First-principles data

Crystal, Theory, Remark, Calculated E_g (insulator) [eV]
GaN covered by a-Pr0.7Ta0.3O1.8, dielectric-dependent PBE0, a learned potential made the glass; 4f levels left out, 5.444